First-principles data

formula & space group & functional & remark & calculated offset of the absorption onset above the band gap [eV] & energy at which direct absorption first reaches 10 per micrometre [eV] & α$_{dir}$(589 nm) [per μm] & ideal solar conversion efficiency of a 0.5 micron thick PV cell without phonon-assisted absorption [%] \\
\hline
BaLu$_2$S$_4$ & Pnma, no. 62 & r2SCAN shifted to the HSE06 gap & - & 0.89 & 4.11 & 0.00 & 1.9 \\
PtS$_2$ (platinum disulfide) & Pnma, no. 62 & r2SCAN shifted to the HSE06 gap & - & 0.27 & 1.78 & 27 & 25.1 \\
Na$_3$NdEr$_2$Te$_6$ & C2/m, no. 12 & r2SCAN+rVV10 shifted to the HSE06 gap & 4f levels left out & 1.05 & 2.91 & 0.00 & 4.6 \\
(C$_4$H$_4$N$_2$)(C$_6$H$_2$O$_4$Cl$_2$) & P$\bar{1}$, no. 2 & r2SCAN+rVV10 shifted to the HSE06 gap & - & 0.24 & 3.34 & 0.00 & 5.0 \\
Tl$_3$Ho$_3$PaS$_8$ & R$\bar{3}$m, no. 166 & r2SCAN+rVV10 shifted to the HSE06 gap & 4f levels left out & 0.21 & 4.53 & 1.2 & 16.7 \\
LiBaGaAs$_2$ & C2/m, no. 12 & r2SCAN shifted to the HSE06 gap & - & 0.17 & 2.27 & 9.1 & 24.8 \\
AgPdSbO$_4$ & Imma, no. 74 & r2SCAN shifted to the HSE06 gap & - & 0.88 & 2.83 & 0.023 & 9.1 \\
ErWB$_4$ & Pbam, no. 55 & r2SCAN shifted to the HSE06 gap & 4f levels left out & 0.19 & 0.96 & 56 & 9.8 \\
LaBiS$_3$ & P2$_1$/c, no. 14 & r2SCAN shifted to the HSE06 gap with spin–orbit coupling & - & 0.05 & 2.20 & 4.0 & 21.9 \\
Hg$_2$NpO$_4$ & P$\bar{1}$, no. 2 & r2SCAN+rVV10 shifted to the HSE06 gap & - & 0.04 & 2.43 & 0.79 & 20.1 \\
PbBi$_2$Po$_4$ & R$\bar{3}$m, no. 166 & r2SCAN+rVV10 shifted to the HSE06 gap & - & 0.39 & 1.01 & 150 & 2.8 \\
LiBiBr$_4$ & C2/m, no. 12 & r2SCAN shifted to the HSE06 gap with spin–orbit coupling & - & 0.17 & 2.80 & 0.00 & 11.9 \\